Simulation summary

r2SCAN predicts that cubic silver tungsten oxide AgWO₃ (Pm3̄m) has a middle principal plasma frequency normalised by the highest of 1 and an a* − b* of -20.